Simulation summary

defect chalcopyrite CdAl2S4, valence-band holes
functional: HSE06+SOC
S at carrier concentration 1e+18 cm⁻³ and T = 600 K: 828 μV/K
S at carrier concentration 1e+19 cm⁻³ and T = 600 K: 630 μV/K
S at carrier concentration 1e+20 cm⁻³ and T = 600 K: 431 μV/K
S at carrier concentration 1e+21 cm⁻³ and T = 600 K: 232 μV/K

wurtsalt ZnZrN2 (P3m1), electrons
functional: r²SCAN+SOC
S at carrier concentration 1e+18 cm⁻³ and T = 600 K: -817 μV/K
S at carrier concentration 1e+19 cm⁻³ and T = 600 K: -619 μV/K
S at carrier concentration 1e+20 cm⁻³ and T = 600 K: -420 μV/K
S at carrier concentration 1e+21 cm⁻³ and T = 600 K: -222 μV/K

orthorhombic Cu1 O3 Ta1 (Pnma, no. 62), conduction electrons
functional: HSE06+SOC
S at carrier concentration 1e+18 cm⁻³ and T = 600 K: -706 μV/K
S at carrier concentration 1e+19 cm⁻³ and T = 600 K: -508 μV/K
S at carrier concentration 1e+20 cm⁻³ and T = 600 K: -316 μV/K
S at carrier concentration 1e+21 cm⁻³ and T = 600 K: -137 μV/K

tetragonal Al1 Ga1 Mg1 Te4 (I-4, no. 82), valence-band holes
functional: HSE06+SOC
S at carrier concentration 1e+18 cm⁻³ and T = 600 K: 620 μV/K
S at carrier concentration 1e+19 cm⁻³ and T = 600 K: 423 μV/K
S at carrier concentration 1e+20 cm⁻³ and T = 600 K: 235 μV/K
S at carrier concentration 1e+21 cm⁻³ and T = 600 K: 86 μV/K

monoclinic Rh1 Si1 Te1 (P21/c, no. 14), conduction electrons
functional: HSE06+SOC
S at carrier concentration 1e+18 cm⁻³ and T = 600 K: -593 μV/K
S at carrier concentration 1e+19 cm⁻³ and T = 600 K: -400 μV/K
S at carrier concentration 1e+20 cm⁻³ and T = 600 K: -241 μV/K
S at carrier concentration 1e+21 cm⁻³ and T = 600 K: -133 μV/K

orthorhombic Ba1 In4 Ir1 (Pmma, no. 51), conduction electrons
functional: r²SCAN+SOC
remark: The undoped crystal's own electrons and holes change the coefficient by 10 μV/K or more up to 10²¹ per cm³ at 300 K, up to 10²¹ at 600 K and up to 10²¹ at 900 K, and the second set's often at heavier doping and lower temperature too. Those values, of which some even have their sign reversed, hang on the overlap, and on giving electrons and holes the same relaxation time. HSE06 gives these bands no gap
S at carrier concentration 1e+18 cm⁻³ and T = 600 K: 13 μV/K
S at carrier concentration 1e+19 cm⁻³ and T = 600 K: 13 μV/K
S at carrier concentration 1e+20 cm⁻³ and T = 600 K: 13 μV/K
S at carrier concentration 1e+21 cm⁻³ and T = 600 K: 14 μV/K

triclinic Cs2 Li2 O4 Ti1 (P-1, no. 2), valence-band holes
functional: HSE06+SOC
remark: The holes are so heavy that they may hop rather than move in bands, which the calculation assumes
S at carrier concentration 1e+18 cm⁻³ and T = 600 K: 774 μV/K
S at carrier concentration 1e+19 cm⁻³ and T = 600 K: 576 μV/K
S at carrier concentration 1e+20 cm⁻³ and T = 600 K: 378 μV/K
S at carrier concentration 1e+21 cm⁻³ and T = 600 K: 180 μV/K

1T-TiSe2 (P-3m1, no. 164), valence-band holes
functional: r²SCAN+SOC
remark: The undoped crystal's own electrons and holes change the coefficient by 10 μV/K or more up to 10²⁰ per cm³ at 300 K, up to 10²¹ at 600 K and up to 10²¹ at 900 K, and the second set's often at heavier doping and lower temperature too. Those values, of which some even have their sign reversed, hang on the overlap, and on giving electrons and holes the same relaxation time. r2SCAN can close a real gap. HSE06 gives these bands no gap
S at carrier concentration 1e+18 cm⁻³ and T = 600 K: -19 μV/K
S at carrier concentration 1e+19 cm⁻³ and T = 600 K: -18 μV/K
S at carrier concentration 1e+20 cm⁻³ and T = 600 K: -13 μV/K
S at carrier concentration 1e+21 cm⁻³ and T = 600 K: 34 μV/K